La8Ru3Ir2 (C2/m)
functional: r2SCAN
formation energy: -0.4 eV atom⁻¹